First-principles data

With DFT (r2SCAN), we obtain for Ni4PtIn in F-43m, #216 an energy above hull of 135 meV/atom, a cohesive energy of 4.52 eV/atom, a states at Fermi level of 0.79 per eV per atom, an unenhanced Sommerfeld coefficient of 11.16 mJ/(mol K²), a density of 11.89 g/cm³ and a formation energy with spin-orbit coupling of -0.069 eV/atom.
Calculations on NiIrZn2 in Fm-3m, #225 with DFT (r2SCAN) yield an energy above hull of 11 meV/atom, a cohesive energy of 3.92 eV/atom, a states at Fermi level of 0.37 per eV per atom, an unenhanced Sommerfeld coefficient of 3.52 mJ/(mol K²), a density of 12.5 g/cm³ and a formation energy with spin-orbit coupling of -0.236 eV/atom.
With DFT (r2SCAN), we obtain for Ru5Sn7 in I4mm an energy above hull of 64 meV/atom, a cohesive energy of 4.61 eV/atom, a states at Fermi level of 0.85 per eV per atom, an unenhanced Sommerfeld coefficient of 24.1 mJ/(mol K²), a density of 9.45 g/cm³ and a formation energy with spin-orbit coupling of -0.080 eV/atom.
With DFT (r2SCAN), we obtain for DyNiSn in Pnma, #62 (remark: 4f levels left out) an energy above hull of 0.0 meV/atom, a states at Fermi level of 0.53 per eV per atom, an unenhanced Sommerfeld coefficient of 3.78 mJ/(mol K²), a density of 9.37 g/cm³ and a formation energy with spin-orbit coupling of -0.712 eV/atom.
Calculations on CeCoP in I41md, #109 with DFT (r2SCAN) yield an energy above hull of 104 meV/atom, a cohesive energy of 5.10 eV/atom, a states at Fermi level of 0.89 per eV per atom, an unenhanced Sommerfeld coefficient of 6.30 mJ/(mol K²) and a density of 7.30 g/cm³.
Calculations on MgAg2Au5 in I4/mmm with DFT (r2SCAN) yield an energy above hull of 2 meV/atom, a cohesive energy of 3.31 eV/atom, a states at Fermi level of 0.28 per eV per atom, an unenhanced Sommerfeld coefficient of 5.20 mJ/(mol K²), a density of 14.69 g/cm³ and a formation energy with spin-orbit coupling of -0.246 eV/atom.
Calculations on Hf2SbAs in R3m, #160 with DFT (r2SCAN) yield an energy above hull of 52 meV/atom, a cohesive energy of 5.40 eV/atom, a states at Fermi level of 0.06 per eV per atom, an unenhanced Sommerfeld coefficient of 0.60 mJ/(mol K²), a density of 10.6 g/cm³ and a formation energy with spin-orbit coupling of -0.870 eV/atom.
Calculations on Hf2Ti3Ni2 in C2/m, #12 with DFT (r2SCAN) yield an energy above hull of 70 meV/atom, a cohesive energy of 5.37 eV/atom, a states at Fermi level of 0.67 per eV per atom, an unenhanced Sommerfeld coefficient of 11.06 mJ/(mol K²), a density of 8.77 g/cm³ and a formation energy with spin-orbit coupling of -0.218 eV/atom.
Calculations on La4Cu3O4S4 in I-42m, #121 with DFT (r2SCAN) yield an energy above hull of 11 meV/atom, a cohesive energy of 5.76 eV/atom, a states at Fermi level of 0.43 per eV per atom, an unenhanced Sommerfeld coefficient of 15.2 mJ/(mol K²) and a density of 5.84 g/cm³.
Calculations on platinum sesquisulfide (Pt2S3) in R-3m, #166 with r²SCAN+rVV10 yield an energy above hull of 77 meV/atom, a cohesive energy of 4.69 eV/atom, a states at Fermi level of 0.21 per eV per atom, an unenhanced Sommerfeld coefficient of 2.45 mJ/(mol K²), a density of 8.99 g/cm³ and a formation energy with spin-orbit coupling of -0.396 eV/atom.
With DFT (r2SCAN), we obtain for CaY2ZrAs4 in P2/m an energy above hull of 47 meV/atom, a cohesive energy of 5.00 eV/atom, a states at Fermi level of 0.12 per eV per atom, an unenhanced Sommerfeld coefficient of 2.24 mJ/(mol K²) and a density of 5.33 g/cm³.
Calculations on AgCu3Se2 in C2/m, #12 with DFT (r2SCAN) yield an energy above hull of 64 meV/atom, a cohesive energy of 3.36 eV/atom, a states at Fermi level of 0.03 per eV per atom, an unenhanced Sommerfeld coefficient of 0.42 mJ/(mol K²) and a density of 7.31 g/cm³.
With DFT (r2SCAN), we obtain for LaPd9Cu3 in C2/m, #12 an energy above hull of 9 meV/atom, a cohesive energy of 4.36 eV/atom, a states at Fermi level of 0.70 per eV per atom, an unenhanced Sommerfeld coefficient of 21.4 mJ/(mol K²) and a density of 10.55 g/cm³.
Calculations on Ag3Ti3S8 in R-3m, #166 with DFT (r2SCAN) yield an energy above hull of 35 meV/atom, a cohesive energy of 4.28 eV/atom, a states at Fermi level of 0.34 per eV per atom, an unenhanced Sommerfeld coefficient of 11.2 mJ/(mol K²) and a density of 4.27 g/cm³.
With r²SCAN+rVV10, we obtain for Ba3Bi2O in Cmcm, #63 an energy above hull of 58 meV/atom, a cohesive energy of 4.09 eV/atom, a states at Fermi level of 0.19 per eV per atom, an unenhanced Sommerfeld coefficient of 2.64 mJ/(mol K²), a density of 6.67 g/cm³ and a formation energy with spin-orbit coupling of -1.669 eV/atom.
With DFT (r2SCAN), we obtain for ScZr2In in I4/mmm, #139 an energy above hull of 30 meV/atom, a cohesive energy of 4.75 eV/atom, a states at Fermi level of 0.74 per eV per atom, an unenhanced Sommerfeld coefficient of 6.92 mJ/(mol K²) and a density of 6.31 g/cm³.